{"formula": "V2CrCo", "sg": "No. 123", "xc": "r2SCAN meta-GGA", "logarithmic volume derivative of the magnetic moment": 4.64, "bulk modulus B [GPa]": 173}